When cubic perovskite barium titanate is calculated with PBE0, the B0 is 187 GPa. When it is measured, the bulk modulus is 200 GPa (cubic perovskite).
When carbon (space group Fd-3m) is calculated with r²SCAN, the B0 is 451 GPa. In the lab, it shows a bulk modulus of 440 GPa (diamond).
We ran r²SCAN on SrPt2Al3 (space group C2/m) and found that its B0 is 105 GPa.
We ran r²SCAN on Ag3In3Te5Se (space group Cm) and found that its B0 is 55 GPa.
We ran GGA-PBEsol on Nb2FePtSn2 (space group I-42d) and found that its B0 is 174 GPa.
We ran r²SCAN on half-Heusler ZrPdSn and found that its B0 is 129 GPa.
We ran r²SCAN on AgMgVO4 (space group Pnma) and found that its B0 is 107 GPa.
When MgY2ScAs (space group P4/mmm) is calculated with HSE, the B0 is 57 GPa.
We ran r²SCAN+U on MnP2O7 (space group P21/c) and found that its B0 is 88 GPa.
When CaZnGe2O6 (space group R-3) is calculated with HSE, the B0 is 123 GPa.
We ran r²SCAN on La2Ir3GaAl4 (space group P-4m2) and found that its B0 is 122 GPa.
We ran r²SCAN on NbRuB (space group Pmma) and found that its B0 is 288 GPa.
When NiAl2 (space group Fm-3m) is calculated with MACE-MPA-0 (machine-learned potential), the B0 is 108 GPa.
We ran SevenNet-l3i5+D3(BJ) (machine-learned potential) on SiGeS4 (space group P21) and found that its B0 is 18 GPa.
When Ta2CrMn2Co (space group C2/m) is calculated with SevenNet-0 (machine-learned potential), the B0 is 191 GPa.
When Sc4RhIn12 (space group Im-3m) is calculated with r²SCAN, the B0 is 73 GPa.
We ran r²SCAN+rVV10 on Rb5Te3 (space group I4/m) and found that its B0 is 16 GPa.
We ran r²SCAN on Sc6FeRh5 (space group Immm) and found that its B0 is 141 GPa.
When BaAuF4 (space group I4/mcm) is calculated with r²SCAN, the B0 is 57 GPa.
When Ba4GeBr3 (space group P2/c) is calculated with r²SCAN+rVV10, the B0 is 26 GPa.
We ran r²SCAN+rVV10 on Au2ZrTe3 (space group C2/m) and found that its B0 is 48 GPa.
We ran r²SCAN on Sr2Ca2Pd3 (space group C2/m) and found that its B0 is 36 GPa.
We ran r²SCAN on Cu6Au5Ga (space group Cmmm) and found that its B0 is 153 GPa.
When Sc3RuZn2 (space group P4/mmm) is calculated with r²SCAN, the B0 is 98 GPa.